Computed values

MgHfRhIn (P4mm)
functional: r2SCAN
shear modulus: 47.2 GPa
Young's modulus: 120 GPa
Poisson ratio: 0.27
density: 9.26 g/cm³
hydrostatic bulk modulus: 84.4 GPa
universal anisotropy index: 1.1

CsMgMnBr5 (C2/c)
functional: r²SCAN+U+rVV10 shifted to the HSE06 gap
onset of direct absorption at 1 per μm: 4.87 eV
calculated onset above band gap: 0.07 eV
onset of direct absorption at 10 per μm: 5.32 eV
direct absorption at 589 nm: 0.00 per μm
efficiency of an ideal solar cell 0.5 μm thick by direct absorption: 0.0 %

Ba$_2$Au$_7$Al (P-4m2)
functional: r2SCAN
states at Fermi level with spin-orbit coupling: 0.35 per eV per atom

YFe$_4$Ga (F-43m)
functional: r2SCAN
unscreened plasma energy of free electrons: 2.74 eV
lowest plasmon: 10.07 eV
sunlight absorbed by an opaque piece: 40 %
daylight through a 10 nm film: 22 %
mean interband ε2 from 800 to 2500 nm: 54

Ag2Pb2US6 (C2/m, No. 12)
functional: r²SCAN+rVV10
field gradient Vzz (Ag): -8.46 ×10²¹ V/m²
field gradient's asymmetry (Ag): 0.74
field gradient Vzz (Pb): 10.1 ×10²¹ V/m²
field gradient's asymmetry (Pb): 0.33

Sc$_6$Rh$_7$Al$_{16}$ (Fm-3m)
functional: r2SCAN
resistivity rise at 300 K: 0.37 % per K
resistivity at 77 K: 15 μΩ cm
resistivity of 8nm wire along best of three axes at 300 K: 130 μΩ cm
current weighted mean free path at 300 K: 4.2 nm
Drude lifetime at 300 K: 11 fs
electronic thermal conductivity by Wiedemann Franz at 300 K: 7.8 W/(m K)

Sc$_3$MnPd$_2$ (Pmmm)
functional: r2SCAN
states at the Fermi level per eV per atom of its element (Sc 3d): 0.69
states at the Fermi level per eV per atom of its element (Mn 3d): 0.61
states at the Fermi level per eV per atom of its element (Pd 4d): 0.16

C10H12P2O4 (P-1), at 0.5 GPa
functional: HSE06+D3
mean electron mass: 1.44 electron masses

K2TaWO6 (Fm-3m)
functional: r²SCAN+U
electrons per atom (filled shells, K 3p): 5.9
band centre from the Fermi level (filled shells, K 3p): -13.89 eV
electrons per atom (filled shells, Ta 5d): 2.5
band centre from the Fermi level (filled shells, Ta 5d): -6.05 eV
electrons per atom (filled shells, W 5d): 3.2
band centre from the Fermi level (filled shells, W 5d): -6.06 eV

PbMgS2 (P3m1), at 4 GPa
functional: r2SCAN
lattice constant a: 3.951 Å
lattice constant c: 7.666 Å
density: 4.736 g/cm³
mean distance to the nearest neighbour: 2.484 Å
shortest distance from Pb to its first shell of neighbours: 2.707 Å
longest distance from Pb to its first shell of neighbours: 2.707 Å

LuHBrI (P6$_3$mc)
functional: rVV10
volume: 24 Å³ per atom

La$_2$Cu$_2$O$_5$ (Pbam), (111)-oriented surface, terminated by O (out of LaCuO), with La, Cu, O, O, LaCu (out of LaCuO) and O beneath
functional: r2SCAN
surface energy: 1.1 J/m²

Ba$_4$Au$_9$Al$_{13}$ (P-6m2)
functional: r2SCAN
mean Bader basin volume (Ba): 24.9 Å³
mean Bader basin volume (Au): 33.7 Å³
mean Bader basin volume (Al): 10.9 Å³

FeZnPb$_2$O$_6$ (R3), ε_[0001] = -1.5%, uniaxial
functional: PBEsol+DMFT
largest lasting moment of a d shell in the paramagnet: 4.650 μB
largest instantaneous moment of a d shell: 4.688 μB

SrAuInGa$_2$ (Imm2)
functional: r2SCAN
quadrupole coupling size (In): 167 MHz
highest NQR line (In): 27.8 MHz

AlN (aluminum nitride) (Fm-3m), Er$_{Al}$ center, Er doping level: 12.5%
functional: r2SCAN
net spin moment of the cell: 3 μB
largest spin moment on one atom: 2.799 μB